{"compound": "C24H32CuN4O6", "space_group": "P-1, no. 2", "method": "HSE", "calculated minimum direct band gap [eV]": 3.91}
{"compound": "Y3WO6(BO3)", "space_group": "P6_3, no. 173", "method": "r²SCAN", "bulk modulus [GPa]": 126}
{"compound": "Hf2TiPd3", "space_group": "Cmmm, no. 65", "method": "r²SCAN", "single-crystal elastic constant C11 [GPa]": 208, "single-crystal elastic constant C12 [GPa]": 104, "single-crystal elastic constant C13 [GPa]": 136, "single-crystal elastic constant C22 [GPa]": 175, "single-crystal elastic constant C23 [GPa]": 145, "single-crystal elastic constant C33 [GPa]": 193}
{"compound": "TiTa3S6", "space_group": "P6_322, no. 182", "method": "r²SCAN", "Ti atomic magnetic moment μ(Ti) [Bohr magnetons]": 0.81}